compound  space group  functional  electronic heat capacity coefficient γ [mJ/(mol K²)]
Co3Nb2Ru  R-3m  PBEsol+DMFT  32.124